DFT results

As measured, ZrCo2Sn (Fm-3m) has a saturation moment per atom of 0.378 μB (at 4.2 or 5 K). When Heusler ZrCo2Sn (space group Fm-3m, cubic) is calculated with rSCAN, the magnetic moment is 0.50 μB per atom.
We ran r2SCAN+U on CaCuF4 (space group Pnc2) and found that its site moments (Cu) is 0.81 μB.